Computed values

formula & symmetry & method & ħω_p [eV] & rms band velocity at the Fermi level [×10⁵ m/s] & ρ$_0$ × λ [×10⁻¹⁶ Ω m²] & minimum plasma energy ħω_p [eV] & ħω_p (max) [eV] & resistivity–mean free path product along the best axis [×10⁻¹⁶ Ω m²] \\
\hline
Ca$_2$NiZn$_7$ & No. 115 & r²SCAN & 5.78 & 7.17 & 11.3 & 3.66 & 6.59 & 8.91 \\